{"formula": "cubic PbTaO3", "sg": "Fd-3m, cubic", "xc": "DFT (PBE)", "net magnetic moment [μB per formula unit]": 0.00}